| Compound | Symmetry | Functional | Result | expt. |
|---|---|---|---|---|
| Ga<sub>2</sub>AlP<sub>2</sub>N | Cm | GGA-PBEsol | wavenumber of the lowest-lying optical phonon at the Brillouin zone centre (negative if imaginary) 109.6 cm-1; direction-averaged lattice contribution to the thermal conductivity at room temperature 25.61 W/m-K; direction-averaged lattice contribution to the thermal conductivity at room temperature with every element isotopically pure 26.10 W/m-K | - |
| calcium titanate-type MgAl<sub>2</sub>O<sub>4</sub> | - | r²SCAN | density 3.96 g cm⁻³; E<sub>hull</sub> (compound itself excluded from the hull) 96 meV per atom; cohesive energy per atom 6.05 eV/atom | MgAl2O4 (Fd-3m): cohesive energy = 6.101 eV per atom; MgAl2O4 (spinel, Fd-3m): density = 3.58 g/cm³ (transparent ceramic) |